formula & space group & theory & remark & mixing energy relative to LiCl and NaCl in the Fm$\bar{3}$m structure [meV/atom] \\
\hline
ordered Na$_{0.75}$Li$_{0.25}$Cl & #221 & DFT (PBE) & doubtful: the cell and its end members may not have kept one structure & 25.45 \\